tetragonal PtRhFe2 [P4/mmm]; DFT-r2SCAN; optical absorption per unit volume of a small spherical particle in water between 400 and 700 nm: 8.0 μm²/μm³; optical absorption per unit volume of a small spherical particle in water between 700 and 1350 nm: 2.7 μm²/μm³
tetragonal Al2GaCu9 [P4/mmm]; DFT-r2SCAN; optical absorption per unit volume of a small spherical particle in water between 400 and 700 nm: 24 μm²/μm³; optical absorption per unit volume of a small spherical particle in water between 700 and 1350 nm: 1.0 μm²/μm³
tetragonal Mo8Ti [I4/mmm]; DFT-r2SCAN; optical absorption per unit volume of a small spherical particle in water between 400 and 700 nm: 9.6 μm²/μm³; optical absorption per unit volume of a small spherical particle in water between 700 and 1350 nm: 3.7 μm²/μm³
rhombohedral Hf4C2Se [R-3m]; DFT-r2SCAN; optical absorption per unit volume of a small spherical particle in water between 400 and 700 nm: 17 μm²/μm³; optical absorption per unit volume of a small spherical particle in water between 700 and 1350 nm: 4.3 μm²/μm³
orthorhombic Ir4La3P4 [Immm]; DFT-r2SCAN; optical absorption per unit volume of a small spherical particle in water between 400 and 700 nm: 10 μm²/μm³; optical absorption per unit volume of a small spherical particle in water between 700 and 1350 nm: 4.6 μm²/μm³
LaIrAuGe2 [P4/nmm]; DFT-r2SCAN; optical absorption per unit volume of a small spherical particle in water between 400 and 700 nm: 20 μm²/μm³; optical absorption per unit volume of a small spherical particle in water between 700 and 1350 nm: 6.7 μm²/μm³
orthorhombic Ga4PtBa [Cmcm]; DFT-r2SCAN; optical absorption per unit volume of a small spherical particle in water between 400 and 700 nm: 18 μm²/μm³; optical absorption per unit volume of a small spherical particle in water between 700 and 1350 nm: 3.5 μm²/μm³
orthorhombic Ir5Ni [Cmmm]; DFT-r2SCAN; optical absorption per unit volume of a small spherical particle in water between 400 and 700 nm: 7.4 μm²/μm³; optical absorption per unit volume of a small spherical particle in water between 700 and 1350 nm: 1.8 μm²/μm³
Mg3Ni [Pnma]; DFT-r2SCAN; optical absorption per unit volume of a small spherical particle in water between 400 and 700 nm: 13 μm²/μm³; optical absorption per unit volume of a small spherical particle in water between 700 and 1350 nm: 3.5 μm²/μm³
tetragonal LaCaN [P4/nmm]; r²SCAN+rVV10; optical absorption per unit volume of a small spherical particle in water between 400 and 700 nm: 25 μm²/μm³; optical absorption per unit volume of a small spherical particle in water between 700 and 1350 nm: 17 μm²/μm³
orthorhombic Cu6Ni6La [Immm]; DFT-r2SCAN; optical absorption per unit volume of a small spherical particle in water between 400 and 700 nm: 16 μm²/μm³; optical absorption per unit volume of a small spherical particle in water between 700 and 1350 nm: 5.1 μm²/μm³
cubic ErAs [Fm-3m]; DFT-r2SCAN; optical absorption per unit volume of a small spherical particle in water between 400 and 700 nm: 12 μm²/μm³; optical absorption per unit volume of a small spherical particle in water between 700 and 1350 nm: 3.8 μm²/μm³
InTiS2 [R-3m]; DFT-r2SCAN; optical absorption per unit volume of a small spherical particle in water between 400 and 700 nm: 33 μm²/μm³; optical absorption per unit volume of a small spherical particle in water between 700 and 1350 nm: 4.9 μm²/μm³
Sc4Mg3Co [P4/mmm]; DFT-r2SCAN; optical absorption per unit volume of a small spherical particle in water between 400 and 700 nm: 22 μm²/μm³; optical absorption per unit volume of a small spherical particle in water between 700 and 1350 nm: 6.7 μm²/μm³
orthorhombic InZn3 [Cmcm]; DFT-r2SCAN; optical absorption per unit volume of a small spherical particle in water between 400 and 700 nm: 4.0 μm²/μm³; optical absorption per unit volume of a small spherical particle in water between 700 and 1350 nm: 1.9 μm²/μm³
tetragonal PdHf2H2 [I4/mmm]; DFT-r2SCAN; optical absorption per unit volume of a small spherical particle in water between 400 and 700 nm: 22 μm²/μm³; optical absorption per unit volume of a small spherical particle in water between 700 and 1350 nm: 8.6 μm²/μm³